With r2SCAN, we obtain for Sc2IrPd (Fm-3m) a CIE L* of 77, an a* value of 7, a b* of 24 and a C* (CIELAB color) of 25. With r2SCAN, we obtain for TiFe4Al (F-43m) a CIE L* of 80, an a* value of 2, a b* of 2 and a C* (CIELAB color) of 3. With r2SCAN, we obtain for LaSc2In2 (P4/mbm) a CIE L* of 77, an a* value of 4, a b* of 1 and a C* (CIELAB color) of 4. Calculations on LaAgGa (Pmma) with r2SCAN yield a CIE L* of 76, an a* value of -4, a b* of 2 and a C* (CIELAB color) of 5. With r2SCAN, we obtain for BaIr2Si2 (I4/mmm) a CIE L* of 71, an a* value of 6, a b* of 7 and a C* (CIELAB color) of 9. With r2SCAN, we obtain for orthorhombic FeLu2B6 (Pbam, #55) a CIE L* of 74, an a* value of 1, a b* of 1 and a C* (CIELAB color) of 2. With r2SCAN, we obtain for SrIrGa2 (R-3m) a CIE L* of 79, an a* value of 1, a b* of 2 and a C* (CIELAB color) of 2. With r2SCAN, we obtain for orthorhombic BiTiSb (Fmmm, #69) a CIE L* of 80, an a* value of 1, a b* of -1 and a C* (CIELAB color) of 1. Calculations on V2NiRh3 (Cmmm) with r2SCAN yield a CIE L* of 87, an a* value of 1, a b* of 0.00 and a C* (CIELAB color) of 1. Calculations on tetragonal Sn3AuRh4La2 (P-4m2, #115) with r2SCAN yield a CIE L* of 77, an a* value of 1, a b* of 0.00 and a C* (CIELAB color) of 1. Calculations on orthorhombic NiPu (Cmcm, #63) with r2SCAN yield a CIE L* of 81, a b* of -1 and a C* (CIELAB color) of 1. With r2SCAN+rVV10, we obtain for Pd5BiSe2 (I4/mmm) a CIE L* of 79, an a* value of -3, a b* of -2 and a C* (CIELAB color) of 4. With r2SCAN, we obtain for orthorhombic Pt3Pd3Y2 (Pmmm, #47) a CIE L* of 79, an a* value of -5, a b* of -2 and a C* (CIELAB color) of 5. With r2SCAN, we obtain for monoclinic Au2AgPt (Cm, #8) a CIE L* of 80, an a* value of 3, a b* of 5 and a C* (CIELAB color) of 5. Calculations on hexagonal Al3Cu2IrHf3 (P-62m, #189) with r2SCAN yield a CIE L* of 76, an a* value of -1, a b* of 6 and a C* (CIELAB color) of 6. With r2SCAN, we obtain for hexagonal Ni6WTi (P-6m2, #187) a CIE L* of 84, an a* value of -1, a b* of 0.00 and a C* (CIELAB color) of 1.